Calculated properties

Ge3Sb4O12 (space group I-43d) by r2SCAN+rVV10 → magnetic moment per formula unit 0.00 μB
triclinic HfGe4Bi5 (space group #1) by r2SCAN+rVV10 → magnetic moment per formula unit 0.00 μB
Co3Cu5 (space group Fmmm) by GGA-PBEsol (remark: another spin order may be lower) → magnetic moment per formula unit 4.71 μB
trigonal Ti6ON2 (space group #162) by r²SCAN → magnetic moment per formula unit 0.00 μB